Calculations on AgCuF3 [C2/m] with r2SCAN yield a mean electron effective mass of 8.20 electron masses.

Calculations on bilayer TiSe2 with r2SCAN+rVV10 yield a normal stiffness of 66.4 GPa/nm, a shear stiffness of 22.3 GPa/nm and a gap between the layers' outermost nuclei of 3.06 Å.